DFT results

Formula	Symmetry	Theory	Result
ScCrO2Br2	Pmm2	r²SCAN+U+rVV10	number of electrons in occupied 3d states per Sc atom 1.3; occupied Sc 3d band centre relative to the VBM -3.52 eV; number of electrons in occupied 3d states per Cr atom 4.2; occupied Cr 3d band centre relative to the VBM -2.64 eV; number of electrons in occupied 2p states per O atom 5.0; occupied O 2p band centre relative to the VBM -3.85 eV
Cs2VSe3	C2/m	r²SCAN+rVV10	calculated density 4.20 g/cm3; E_hull (compound itself excluded from the hull) 14 meV per atom; cohesive energy (E_coh) 3.72 eV atom⁻¹